Simulation summary

Calculations on triclinic Hf$_3$ZrO$_8$ [P1] with PBE yield a cell volume V of 141.1 Å³, a number of formula units Z of 1 and a volume per atom of 11.76 Å³.

Calculations on cubic W$_3$Co$_{20}$B$_6$ [Fm$\bar{3}$m] with PBE yield a volume of the unit cell of 1151 Å³ and a number of atoms in the cell of 116.

With PBEsol, we obtain for tetragonal EuZn$_2$GaSi [I4mm] a unit-cell volume of 178.9 Å³, a number of atoms in the cell of 10 and a volume per atom of 17.89 Å³.

Calculations on orthorhombic LaNi$_5$P$_3$ [Cmcm] with r²SCAN yield a unit cell volume (36 atoms) of 481.0 Å³.

Calculations on trigonal PbMg$_2$Se$_3$ [P$\bar{3}$m1] with PET-MAD-S 1.6 (machine-learned potential) yield a volume of the unit cell (6 atoms) of 140.4 Å³.

Calculations on monoclinic MoCoNi$_4$ [C2/m] with r²SCAN yield a cell volume V (Z = 2) of 135.6 Å³.

With PET-OMAD-S (machine-learned potential), we obtain for tetragonal MgZnSnAl$_2$ [I4mm] a conventional cell volume (Z = 2) of 202.7 Å³.

Calculations on GaAlN2 [C2/m] with PBEsol+D3 yield a cell volume V of 187.0 Å³ and a number of atoms in the cell of 16.

With r2SCANh, we obtain for rhombohedral ZnHf(BO$_3$)$_2$ [R$\bar{3}$] a cell volume V (hexagonal axes) of 293.4 Å³ and a number of formula units Z of 3.

Calculations on Hg3SSeTe [No. 156] with Stillinger-Weber (force field) yield a unit cell volume of 172.3 Å³ and a number of formula units Z of 1.

With r2SCANh, we obtain for trigonal AlSiCN [P3m1] a volume of the conventional unit cell of 41.32 Å³ and a number of formula units Z of 1.

With r2SCAN+rVV10, we obtain for orthorhombic TeOF$_2$ [P2$_1$2$_1$2$_1$] a volume of the conventional unit cell (16 atoms) of 233.6 Å³.

With r²SCAN, we obtain for orthorhombic PdCuAuGa [Pmmm] a unit cell volume (Z = 1) of 58.24 Å³ and a volume per atom of 14.56 Å³.

With r2SCAN+U, we obtain for rhombohedral NiTe$_6$O$_{13}$ [R$\bar{3}$] a volume of the unit cell (hexagonal axes) of 1710 Å³, a number of formula units Z of 6 and a volume per atom of 14.25 Å³.

Calculations on tetragonal Mg$_2$ZrRh$_4$Ge [P4/mmm] with SOGGA yield a unit-cell volume of 117.3 Å³ and a number of atoms in the cell of 8.

With GFN1-xTB (tight binding), we obtain for GeC [P3m1] a unit cell volume (28 atoms) of 347.8 Å³ and a volume per atom of 12.42 Å³.

Calculations on Sc2FeRu2Al [Cmcm] with r²SCAN yield a volume of the unit cell of 383.3 Å³ and a number of formula units Z of 4.

With MACE-MPA-0 (machine-learned potential), we obtain for trigonal Ti$_2$ZrN$_3$ [P$\bar{3}$m1] a volume of the conventional unit cell of 124.5 Å³ and a number of formula units Z of 2.

With BEEF-vdW, we obtain for Rb2Sc2F4BrCl3 [I4mm] a conventional cell volume (24 atoms) of 602.5 Å³.

With SevenNet-0 (machine-learned potential), we obtain for hexagonal RbCdCO$_3$F [P$\bar{6}$m2] a unit cell volume of 106.4 Å³, a number of formula units Z of 1 and a volume per atom of 15.20 Å³.

With r²SCAN, we obtain for rhombohedral RbSc(SO$_4$)$_2$ [R$\bar{3}$] a unit cell volume (hexagonal axes, 36 atoms) of 529.2 Å³ and a volume per atom of 14.70 Å³.

With r²SCAN, we obtain for BaPbSO6 [P312] a unit cell volume (Z = 1) of 132.0 Å³.

Calculations on rhombohedral Ir$_4$GeSi$_3$ [R3] with PET-OMat-S (machine-learned potential) yield a unit-cell volume (hexagonal axes) of 335.2 Å³ and a number of atoms in the cell of 24.

Calculations on monoclinic In$_2$Ga$_6$As$_2$Bi$_3$Sb$_3$ [C2] with PET-OMAD-S (machine-learned potential) yield a conventional cell volume of 944.0 Å³, a number of atoms in the cell of 32 and a volume per atom of 29.50 Å³.